First-principles data

With r²SCAN shifted to the HSE06 gap, we obtain for AlCd2NaS4 in I-42m a RI at 589 nm (polarization ⊥ c) of 2.23 and a refractive index n_c at 589 nm of 2.20.
With r²SCAN+rVV10 shifted to the HSE06 gap, we obtain for HoSm2Rb3Te6 in C2/m an index of refraction at 589 nm for light polarized perpendicular to the ab-plane of 2.58, a refractive index along the b axis at 589 nm of 2.88 and a n (E ∥ a, λ = 589 nm) of 2.88.
With r²SCAN shifted to the HSE06 gap+SOC, we obtain for K2FrAt3 in P-3m1 a RI at 589 nm (polarization ⊥ c) of 1.93 and a refractive index n_c at 589 nm of 1.94.
Calculations on InAgLiF6 in P4_2nm with r²SCAN shifted to the HSE06 gap yield a RI at 589 nm (polarization ⊥ c) of 1.71 and a refractive index n_c at 589 nm of 1.59.